- MgScZr2N [P4/mmm, No. 123]: DFT (LDA) cell volume V 86.92 Å³, number of formula units Z 1
- WC-type molybdenum mononitride: TPSS cell volume V 20.39 Å³, number of atoms in the cell 2, volume per atom 10.19 Å³